Calculated properties

* YScN2 [R-3m]: GGA-PBE cell volume V (hexagonal axes, 12 atoms) 157.4 Å³
* Sb3GaN4 [P3m1]: DFT-LDA volume of the conventional unit cell (Z = 1) 122.3 Å³
* wurtzite gallium(III) antimonide: DFT-LDA volume of the conventional unit cell (Z = 2) 110.4 Å³
* Zn3TeS2 [I2_12_12_1]: DFT-LDA unit cell volume 464.8 Å³, number of formula units Z 4
* GdScSi [I4/mmm]: GGA-PBEsol unit cell volume 268.3 Å³, number of formula units Z 4
* BaCaZn2Ge2 [P-3m1]: HSE cell volume 148.3 Å³, number of atoms in the cell 6, volume per atom 24.72 Å³
* α-PbO2-type germanium(IV) oxide: PET-MAD-S 1.6+D3(BJ) (machine-learned potential) cell volume V (12 atoms) 108.8 Å³, volume per atom 9.067 Å³
* MoPd4 [R-3m]: EAM (force field) volume of the unit cell (hexagonal axes, Z = 3) 229.2 Å³
* TiV3 [Cmcm]: r2SCAN+rVV10 cell volume V 225.8 Å³, number of formula units Z 4, volume per atom 14.12 Å³
* Ca2SSe [R-3m]: PET-OMat-S (machine-learned potential) unit cell volume (hexagonal axes) 298.9 Å³, number of atoms in the cell 12
* monoclinic germanium monophosphide: AM05 (remark: it relaxed far from the starting structure) volume of the conventional unit cell 759.1 Å³, number of formula units Z 12
* Th3Ir2AgGa3 [P-62m]: r²SCAN unit cell volume 191.2 Å³, number of formula units Z 1, volume per atom 21.24 Å³
* orthorhombic palladium monosilicide: r²SCAN unit cell volume (Z = 4) 118.1 Å³
* K2CdBrCl3 [Cm]: r²SCAN unit-cell volume (14 atoms) 406.8 Å³
* In2NP [P-3m1]: PET-OMat-S (machine-learned potential) volume of the unit cell (4 atoms) 69.21 Å³, volume per atom 17.30 Å³
* LiYO2 [P63/mmc]: HSE unit cell volume (Z = 2) 119.3 Å³
* KIn4 [I4/mmm]: r²SCAN volume of the conventional unit cell (Z = 2) 299.6 Å³
* Lu15MgTi7SbO40 [P1]: r2SCANh conventional cell volume 889.0 Å³, number of atoms in the cell 64
* Ti2MnRh2PdGa2 [P-4m2]: HSE12+SOC cell volume V (Z = 1) 109.3 Å³
* ScTaO4 [Pbcn]: r²SCAN unit-cell volume (Z = 4) 276.0 Å³, volume per atom 11.50 Å³
* HfCuZn [P-62m]: PET-OMAD-S (machine-learned potential) unit cell volume 138.0 Å³, number of formula units Z 3
* Sc6Au4AlIn [I4/mmm]: r2SCAN+rVV10 cell volume 472.8 Å³, number of atoms in the cell 24, volume per atom 19.70 Å³
* MgZn3Hg2S2Se4 [Cm]: HSE unit cell volume 586.8 Å³, number of formula units Z 2
* potassium fluoroselenite [Pc]: r²SCAN cell volume 174.7 Å³, number of atoms in the cell 10
* NiIn2 [Fddd]: r²SCAN unit cell volume 877.3 Å³, number of formula units Z 16, volume per atom 18.28 Å³
* SrPdPt [Imma]: PET-OMat-S (machine-learned potential) unit cell volume 246.9 Å³, number of formula units Z 4
* SnGe4Si [Imm2]: PET-OMat-S (machine-learned potential) conventional cell volume 303.0 Å³, number of formula units Z 2
* TlMn7O12 [Im-3]: r²SCAN volume of the unit cell 404.8 Å³, number of formula units Z 2
* AuGeAs2 [C2/m]: HSE cell volume V 161.3 Å³, number of atoms in the cell 8
* Ba2TiNbS6 [P-3m1]: GGA-PBEsol cell volume (Z = 1) 223.0 Å³
* Ag2MnSe3S [P3m1]: r2SCAN+rVV10 conventional cell volume (7 atoms) 145.0 Å³
* Zr2AgGa [P4/mmm]: GGA-PBEsol volume of the unit cell 74.09 Å³, number of formula units Z 1, volume per atom 18.52 Å³